TiTa2Mo [F-43m, no. 216]
functional: PBEsol+DMFT
electronic heat capacity coefficient: 14.736 mJ/(mol K²)